Simulation summary

According to HSE, monoclinic C14H8N2S2 in P2_1/c has a calculated minimum direct band gap of 2.87 eV and a calculated band-gap energy (incl. SOC) of 2.87 eV.
At the HSE level, orthorhombic Ni3K2Te4 in Fmmm shows a calculated minimum direct band gap of 1.27 eV, a calculated band-gap energy (incl. SOC) of 0.90 eV and a calculated direct gap Eg,dir with spin-orbit coupling included of 1.25 eV.